Calculated properties

When Cu10Zn8InSn (No. 139) is calculated with PBEsol, the unit cell volume is 529.4 Å³, the number of formula units Z is 2 and the volume per atom is 13.23 Å³.
We ran PBEsol on In2Ga2AlP5 (No. 160) and found that its unit-cell volume (hexagonal axes) is 665.7 Å³ and its number of formula units Z is 3.
We ran LDA on BaPb3 (Pm-3m) and found that its conventional cell volume is 122.5 Å³ and its number of formula units Z is 1.
When Pt2Ni3Sn4 (P3m1) is calculated with PBEsol, the cell volume is 154.9 Å³ and the number of atoms in the cell is 9.
We ran PET-OMat-S (machine-learned potential) on ZnPbPSb (No. 25) and found that its cell volume V (Z = 1) is 116.9 Å³.
When Ba4TiFeTa2O12 (No. 139) is calculated with r²SCAN, the unit cell volume is 538.5 Å³ and the number of atoms in the cell is 40.
When MnCo (P4/mmm) is calculated with PBEsol (remark: not the ground state), the unit cell volume (2 atoms) is 20.20 Å³ and the volume per atom is 10.10 Å³.
We ran HSEsol on CaMg24Zn7Te32 (No. 215) and found that its cell volume (64 atoms) is 2065 Å³.
We ran PBEsol on In (No. 221) and found that its cell volume (1 atom) is 27.62 Å³ and its volume per atom is 27.62 Å³.
We ran r²SCAN on Sc8CN3 (R-3m) and found that its unit-cell volume (hexagonal axes) is 588.2 Å³ and its number of atoms in the cell is 36.
When ordered Zr2Sn0.125Si0.875 (No. 97) is calculated with r²SCAN, the cell volume V (48 atoms) is 952.3 Å³ and the volume per atom is 19.84 Å³.
We ran PBEsol on K4ClF3 (No. 221) and found that its cell volume V (Z = 1) is 178.6 Å³ and its volume per atom is 22.33 Å³.
When CaLaN (No. 129) is calculated with r²SCAN, the cell volume (6 atoms) is 165.0 Å³ and the volume per atom is 27.51 Å³.
We ran SevenNet-l3i5 (machine-learned potential) on Hf3CN2 (I4/mmm) and found that its unit cell volume is 144.0 Å³ and its number of formula units Z is 2.
When ScAgCr2O8 (No. 119) is calculated with HSE06, the unit cell volume (Z = 2) is 300.0 Å³.
When MgMn9Co8Al18 (No. 12) is calculated with r²SCAN, the cell volume V (Z = 2) is 919.4 Å³.